crystal, symmetry, functional, formation energy from the elements [eV atom⁻¹]
Ce2TiO6, P-3m1, MACE-MPA-0 (machine-learned potential), -3.33
Rb3Eu(PO4)2, P-3m1, DFT-r2SCAN, -2.66